At the r2SCAN level, CsGaHP$_{3}$O$_{10}$ (Pca2$_{1}$, no. 29) shows a n(H 1s) per atom summed over filled states of 0.4, a H 1s-band center vs. VBM (occupied states) of -7.28 eV, a n(P 3p) per atom summed over filled states of 1.1, a P 3p-band center vs. VBM (occupied states) of -5.42 eV, a n(O 2p) per atom summed over filled states of 5.0 and an O 2p-band center vs. VBM (occupied states) of -2.82 eV. According to r2SCAN+rVV10, face-centered cubic Rh(100) on top of monoclinic CuAl(001) has a separation work of 4.73 J/m2, a minimum atom–atom distance between film and substrate of 2.34 Å and a contact potential across the interface of 0.70 eV. At the r2SCAN level, MnAu6Zn12 (R-3) shows a μ$_{0M}$ of 0.15 T and a spin polarization at E$_{F}$ of 2 %. According to r2SCAN+rVV10, hexagonal Bi$_{2}$Ge$_{2}$Te$_{5}$ (P$\bar{3}$m1, no. 164) has a n(Bi 6s) per atom summed over filled states of 2.0, a centre of gravity of the occupied Bi 6s states with respect to the Fermi energy of -11.80 eV, a n(Bi 6p) per atom summed over filled states of 2.7, a n(Ge 4s) per atom summed over filled states of 1.8, a centre of gravity of the occupied Ge 4s states with respect to the Fermi energy of -7.93 eV and a n(Ge 4p) per atom summed over filled states of 2.3. According to HSE06, C$_{11}$H$_{6}$F$_{5}$NO$_{2}$ (P$\bar{1}$, no. 2) has a calculated band-gap energy of 3.54 eV. At the r2SCAN+rVV10 level, C$_{20}$H$_{12}$F$_{4}$N$_{2}$ (P2$_{1}$/c, no. 14) shows a formation energy from the elements of -0.17 eV atom⁻¹. According to r2SCAN, the (11$\bar{2}$0) surface plane of SrAu$_{5}$ (P6/mmm, no. 191) has an electron work function of 4.37 eV. According to PBEsol, SnSi$_{6}$C (Cm, no. 8) has a min. optical phonon freq. at Γ (imag. as negative) of 61.08 1/cm.